First-principles data

At the MS2 level, Sr₂SeH₂ (I4/mmm) shows a volume of the unit cell of 202.6 Å³ and a number of formula units Z of 2.